[hybrid DFT (HSE06)] CaCd₂Zn₂Te₅ in R3m, -1.5% uniaxial strain along [0001]: mean lateral strain ε_lat = 0.462 %
[hybrid DFT (HSE06)] HfPdSi (010) surface in P2₁/m, 7.8 Å film: N(E) within ~0.2 eV of EF = 0.336 states/eV per atom
[HSE06 + spin-orbit coupling] Ba3P2S8 in P-3m1, electrons: maximum power factor per unit relaxation time (PF/τ) at room temperature = 3.8 ×10¹⁰ W/(m K² s), maximum power factor per unit relaxation time (PF/τ) at 600 K = 10 ×10¹⁰ W/(m K² s), maximum power factor per unit relaxation time (PF/τ) at 900 K = 16 ×10¹⁰ W/(m K² s)
[DFT (r2SCAN)] Mo₃RuB₃ in Cmcm: enthalpy of formation = -0.4 eV per atom
[hybrid DFT (HSE06)] NaCrV₂O₇ in C2: computed bandgap = 3.5 eV
[r2SCAN + spin-orbit coupling] MgV₂Pt₉ in P4/mmm: magnetic anisotropy energy density = 2.32 MJ/m³, magnetic anisotropy energy (MAE) = 1.3 meV per magnetic atom
[HSE06+D3] BaSiSb₂ in I4̄2d: enthalpy of formation = -0.5 eV per atom
[DFT (r2SCAN)] CuCo₄GaS₈ in F4̄3m: largest component of the Pockels tensor = 0.80 pm/V, (n³r)_max = 41.9 pm/V, maximum n³r/ε with ε along the applied field = 2.86 pm/V, refraction index = 3.743
[r2SCAN+rVV10] B33 HfNi in Cmcm: average volume per atom = 16 Å³ per atom
[r2SCAN+rVV10 shifted to the HSE06 gap] C8H14CaCl2N6O4 in P-1: optical absorption edge at 1 μm⁻¹ (direct transitions only) = 4.91 eV, computed energy difference ΔE (absorption onset minus band gap) = 0.04 eV, optical absorption edge at 10 μm⁻¹ (direct transitions only) = 4.93 eV, direct absorption coefficient at 589 nm = 0.00 per μm, theoretical maximum power conversion efficiency of a 0.5 μm thick solar cell from direct absorption = 0.0 %
[vdW-DF-cx] SnI₂ in C2/m, Te_{I} center (site 2 of 3), 1 in 18 (remark: doubtful: the moment doesn't fit the electron count, so bands are partly filled on this k-mesh): M_tot per cell = 0.706 Bohr magnetons, maximum local spin moment = 0.179 Bohr magnetons
[DFT (PBEsol)] MoCr, (110) film, about 10 Å thick, with Ti for the outermost Cr: N(E) within ~0.2 eV of EF = 0.789 states/eV per atom
[DFT (r2SCAN)] beta-Si₃N₄ in P6₃/m, C_{N}-Va_{N} associate: binding energy (C_{N}• + Va_{N}• -> (C_{N}–Va_{N})••, positive = bound) = 0.30 eV, binding energy (C_{N}′ + Va_{N}• -> (C_{N}–Va_{N})×, positive = bound) = 1.18 eV, binding energy (C_{N}′ + Va_{N}× -> (C_{N}–Va_{N})′, positive = bound) = 0.54 eV, binding energy (C_{N}′ + Va_{N}′ -> (C_{N}–Va_{N})′′, positive = bound) = -0.19 eV, binding energy (C_{N}′ + Va_{N}′′ -> (C_{N}–Va_{N})′′′, positive = bound) = -0.75 eV
[DFT (PBEsol)] Ir₃NiSi₂ in P4̄m2: lowest optical phonon frequency at Γ (imaginary shown as negative) = 105.0 cm^-1, phonon contribution to the basal-plane electrical resistivity at room temperature = 7.851 μΩ·cm, phonon contribution to the c-axis resistivity at room temperature = 9.410 μΩ·cm, electron-phonon coupling constant λ = 0.346, electron mean free path at room temperature = 10.34 nm
[SevenNet-l3i5 (machine-learned potential)] Fe3Rh4Ge in P4/mmm, at 8 GPa (remark: doubtful: it relaxed to a cell whose proportions differ from the given one's by over 8%): average volume per atom = 13 Å³ per atom
[r2SCAN with HSE06 band edges] crystalline Sc on amorphous Al2O3 with 4.5 O/nm² between them (remark: a learned potential made the glass; doubtful): p-type barrier height = 5.153 eV
[r2SCAN+rVV10] BiInS2 in C2/m (remark: metallic, and in good metals electrons carry most of the heat): Pugh's ratio B/G = 3.36, longitudinal sound velocity = 3.36 km/s, transverse elastic wave velocity vt = 1.55 km/s, average speed of sound = 1.75 km/s, ΘD = 174 K, theoretical minimum κL = 0.40 W/(m K)
[r2SCAN+rVV10] KIn2PuI6 in R3: nearest-neighbour bond length d(Pu–I) = 3.09 Å, nearest-neighbour bond length d(K–I) = 3.40 Å, nearest-neighbour bond length d(In–I) = 3.42 Å
[DFT (r2SCAN)] Ta₃Mo₂Au in P4/mmm: density of states at the Fermi energy including spin-orbit interaction = 0.93 per eV per atom
[SevenNet-0 (machine-learned potential)] Sr3PbO4 in Amm2: lowest optical phonon frequency at Γ (imaginary shown as negative) = -166.6 cm^-1
[DFT (r2SCAN)] Sc₂HfGaC in P4/mmm: average volume per atom = 18 Å³ per atom
[hybrid DFT (HSE06)] SrBi₂O₄ in C2/m: computed single-layer band gap = 4.31 eV
[DFT (r2SCAN)] Hf₂MoIr in P4/mmm, 193Ir Mössbauer spectrum: Ir isomer shift relative to Ir metal = 1.14 mm/s
[hybrid DFT (HSE06)] AlGeO₃ (101̄0) surface in P3̄1m, AlO₂-terminated, with Ge₂O₂ beneath, from the bulk band edges: E_vac − E_VBM = 7.5 eV